Calculations on Sn5ZrN8 (No. 166) with LDA yield a unit-cell volume (hexagonal axes, Z = 3) of 540.5 Å³.

With HSE06, we obtain for CdLiSb (No. 216) a unit-cell volume (Z = 4) of 292.0 Å³.

Calculations on Pt2CrV (No. 123) with r2SCAN (remark: doubtful) yield a unit-cell volume (4 atoms) of 57.16 Å³.

With r2SCAN, we obtain for InZn5Sc6 (No. 65) a unit-cell volume of 461.0 Å³ and a number of formula units Z of 2.

Calculations on Al2YLaO6 (No. 11) with r2SCAN yield a unit-cell volume of 211.6 Å³, a number of atoms in the cell of 20 and a volume per atom of 10.58 Å³.

With r2SCAN, we obtain for IrMnCaO4 (No. 10) a unit-cell volume (7 atoms) of 85.92 Å³.

With SG4, we obtain for ScLa2 (No. 63) a unit-cell volume of 372.2 Å³, a number of atoms in the cell of 12 and a volume per atom of 31.01 Å³.

Calculations on MoOCl4 (No. 79) with r²SCAN+rVV10 yield a unit-cell volume (12 atoms) of 273.6 Å³.

Calculations on Co4MnW3P4 (Pm) with PBE yield a unit-cell volume (12 atoms) of 144.4 Å³ and a volume per atom of 12.04 Å³.

With LDA, we obtain for Al4P3N (No. 215) a unit-cell volume (Z = 1) of 135.7 Å³.

Calculations on WSn2O7 (No. 4) with r²SCAN+rVV10 yield a unit-cell volume (Z = 4) of 477.6 Å³.

Calculations on Ga2NSb (No. 156) with PBE+D3 yield a unit-cell volume (4 atoms) of 77.19 Å³ and a volume per atom of 19.30 Å³.

Calculations on C4N3Cl7 (No. 143) with r²SCAN+D4 yield a unit-cell volume of 396.3 Å³ and a number of formula units Z of 1.

Calculations on Bi2Mg (No. 12) with LDA yield a unit-cell volume (12 atoms) of 333.1 Å³.

With r2SCAN, we obtain for AlCuSc (No. 189) a unit-cell volume of 148.4 Å³ and a number of formula units Z of 3.

Calculations on Co2LaB2 (No. 70) with SevenNet-l3i5 (machine-learned potential) yield a unit-cell volume of 523.8 Å³ and a number of atoms in the cell of 40.

Calculations on Ti6CdLi2C3 (No. 8) with r2SCAN (remark: doubtful) yield a unit-cell volume of 359.1 Å³ and a number of formula units Z of 2.

Calculations on ordered AlP0.8As0.2 (No. 160) with GFN1-xTB (tight binding) yield a unit-cell volume (hexagonal axes, 30 atoms) of 644.1 Å³.

With optB88-vdW, we obtain for ZrPbPBr (Pmn21) a unit-cell volume of 212.6 Å³ and a number of atoms in the cell of 8.

With PET-OMAD-S (machine-learned potential), we obtain for In4SbP3 (P-43m) a unit-cell volume (8 atoms) of 220.0 Å³.

Calculations on SnMg5Sc6 (No. 65) with r2SCAN yield a unit-cell volume (24 atoms) of 548.2 Å³.

With r2SCAN, we obtain for NiPt2Pd (P4/mmm) a unit-cell volume (Z = 1) of 56.51 Å³ and a volume per atom of 14.13 Å³.

Calculations on PaCeCaO5F (No. 8) with r2SCAN yield a unit-cell volume of 239.4 Å³ and a number of atoms in the cell of 18.

Calculations on Ta3Ga2N (P4132) with r2SCAN yield a unit-cell volume of 340.1 Å³, a number of atoms in the cell of 24 and a volume per atom of 14.17 Å³.